Simulation summary

1. La₃BeInS₇ (P6₃, hexagonal), 300 K: r2SCAN meta-GGA ω at 50% κ_ph accumulation (100 nm grains) 41 cm⁻¹, ω at 90% κ_ph accumulation (100 nm grains) 138 cm⁻¹
2. K3BiSc2Se6 (C2/m): r2SCAN+rVV10 computed VBM–CBM gap 2.3 eV
3. hexagonal CaP (101̄0) grown on anosovite-type Ta₃N₅ (001): r2SCAN+rVV10 with HSE06 band edges valence band step from the substrate to the film 2.15 eV, conduction band step from the substrate to the film 0.945 eV
4. Mn₃Fe₁₃ (Amm2, orthorhombic): r2SCAN meta-GGA formation energy from the elements 0.1 eV per atom